WPd3In2 (P4/mmm)
functional: hybrid DFT (HSE06)
theoretical band-gap energy: 0.00 eV

platinum disulfide (No. 164)
functional: HSE06+D3
theoretical band-gap energy: 0.70 eV
experiment: band gap 0.95 eV

YAgTe2 (P2/m)
functional: hybrid DFT (HSE06)
theoretical band-gap energy: 1.15 eV

LaCoPbN (P4/nmm)
functional: DFT (r2SCAN)
theoretical band-gap energy: 0.00 eV

NbMo3 (P42/mmc)
functional: vdW-DF3-opt2
theoretical band-gap energy: 0.00 eV

C8H11N3O6S (No. 2)
functional: hybrid DFT (HSE06)
theoretical band-gap energy: 4.21 eV

Ba3Al3N5 (No. 2)
functional: DFT (r2SCAN)
theoretical band-gap energy: 2.11 eV

Zr2Nb2B3 (No. 12), lattice parameters set to Zr2Nb2C3 values
functional: hybrid DFT (HSE06)
theoretical band-gap energy: 0.00 eV

HfZrTiS6 (No. 8), +2.4% [010] uniaxial strain, lateral dimensions fixed
functional: DD-RSH-CAM
theoretical band-gap energy: 1.49 eV

wurtzite beryllium telluride
functional: hybrid DFT (HSE06)
theoretical band-gap energy: 2.91 eV
experiment: BeTe (zinc blende, F-43m): band gap 2.8 eV (300 K, indirect, optical reflection)

Ta2Nb5 (I4/mmm)
functional: hybrid DFT (HSE06)
theoretical band-gap energy: 0.00 eV

monoclinic Y2O3 (C2/m)
functional: DFT (r2SCAN)
theoretical band-gap energy: 4.59 eV
experiment: Y2O3 (Ia-3): band gap 5.6 eV (approximate value)

Y2S3 (P21/m)
functional: hybrid DFT (HSE06)
theoretical band-gap energy: 2.00 eV
experiment: Y2S3 (monoclinic, P21/m): band gap 2.58 eV

lithium indium molybdate (No. 14)
functional: DFT (r2SCAN)
theoretical band-gap energy: 4.23 eV

CaZnP (No. 12), (001) face, d_slab = 12.5 Å
functional: HSEsol
theoretical band-gap energy: 1.22 eV

CaAsS3 (No. 14)
functional: hybrid DFT (HSE06)
theoretical band-gap energy: 3.19 eV